Pb6H18F2N2Pd (No. 12)
functional: r2SCAN+rVV10
volume of the unit cell: 883.0 Å³
number of atoms in the cell: 58

Tl2Cu2SnTe4 (No. 42)
functional: DFT (r2SCAN)
volume of the unit cell (Z = 4): 1051 Å³
volume per atom: 29.19 Å³